First-principles data

When half-Heusler BiNiSc (F-43m) is calculated with r2SCAN with spin–orbit coupling (remark: The undoped crystal's own electrons and holes change the coefficient by 10 μV/K or more up to 10¹⁸ per cm³ at 300 K, up to 10²⁰ at 600 K and up to 10²⁰ at 900 K, and the second set's often at heavier doping and lower temperature too. Those values, of which some even have their sign reversed, hang on the gap, and on giving electrons and holes the same relaxation time. HSE06 gives these bands a gap of 0.18 eV), the undoped electrical conductivity over relaxation time at 300 K is 0.080 ×10¹⁸ per Ω m s, the undoped electrical conductivity over relaxation time at 600 K is 1.6 ×10¹⁸ per Ω m s and the undoped electrical conductivity over relaxation time at 900 K is 5.2 ×10¹⁸ per Ω m s. When BaScSe2F (P4/mmm) is calculated with HSE06 with spin–orbit coupling, the intrinsic σ/τ along the a axis at 900 K is 8.8e-05 ×10¹⁸ per Ω m s and the σ_c/τ (undoped, 900 K) is 1.1e-05 ×10¹⁸ per Ω m s.